black P (Cmce), C on P's site, in the growth that favours it most by r2SCAN+rVV10 with HSE06 band edges -> E_form (E_F at midgap) 1.71 eV
AgCd2InSe4 (I-42m), tin-for-indium substitution, growth conditions giving the lowest defect formation energy by r2SCAN+rVV10 with HSE06 band edges -> E_form (E_F at midgap) 0.12 eV
Cu2KNbSe4 (Ama2), copper-on-potassium antisite defect, growth conditions giving the lowest defect formation energy by r2SCAN+rVV10 with HSE06 band edges -> E_form (E_F at midgap) 1.13 eV
HoCuS2 (Pnma), P on S's site, site 4c at 0.46 0.25 0.75, in the growth that favours it most by r2SCAN with HSE06 band edges -> E_form (E_F at midgap) 1.02 eV
GaAl3P4 (P-43m), Ga vacancy, in the growth that favours it most by r2SCAN with HSE06 band edges (remark: further charges may be stable) -> E_form (E_F at midgap) 3.64 eV
olivine-type Mg2S4Si, magnesium-on-silicon antisite defect, growth conditions giving the lowest defect formation energy by r2SCAN with HSE06 band edges (remark: further charges may be stable) -> E_form (E_F at midgap) 1.19 eV
ordered ZnSe0.25S0.75 (R3m), nitrogen-for-sulfur substitution, Wyckoff site 3a, (x, y, z) = (0, 0, 0.56), atomic chemical potentials minimizing the defect formation energy by r2SCAN with HSE06 band edges -> E_form (E_F at midgap) 1.41 eV
O4SrY2 (Pnma), hydrogen interstitial defect, growth conditions giving the lowest defect formation energy by r2SCAN with HSE06 band edges -> E_form (E_F at midgap) 0.84 eV
Ag3SbSe2S2 (C2), Se vacancy, in the growth that favours it most by r2SCAN+rVV10 with HSE06 band edges (remark: further charges may be stable) -> E_form (E_F at midgap) 0.82 eV
CdCu2GeSTe3 (Cm), sulfur-site vacancy, growth conditions giving the lowest defect formation energy by r2SCAN+rVV10 with HSE06 band edges (remark: further charges may be stable) -> E_form (E_F at midgap) 1.56 eV
Al2Ca3O6 (I4/mmm), calcium self-interstitial, growth conditions giving the lowest defect formation energy by r2SCAN with HSE06 band edges (remark: further charges may be stable) -> E_form (E_F at midgap) 2.74 eV
Ag2GeHgS4 (I-42m), sulfur-site vacancy, growth conditions giving the lowest defect formation energy by r2SCAN with HSE06 band edges -> E_form (E_F at midgap) 1.32 eV
2H-MoSe2, bromine-for-selenium substitution, growth conditions giving the lowest defect formation energy by r2SCAN+rVV10 with HSE06 band edges -> E_form (E_F at midgap) 1.10 eV
K5AuP2 (P63/mmc), S on P's site, in the growth that favours it most by r2SCAN+rVV10 with HSE06 band edges -> E_form (E_F at midgap) 0.89 eV
AgAsO4Zn (I-4), nitrogen-for-oxygen substitution, in equilibrium with the competing phases the host would decompose into by r2SCAN with HSE06 band edges -> E_form (E_F at midgap) 4.08 eV
zircon-type CaCrO4, calcium self-interstitial, growth conditions giving the lowest defect formation energy by r2SCAN with HSE06 band edges (remark: further charges may be stable) -> E_form (E_F at midgap) 0.28 eV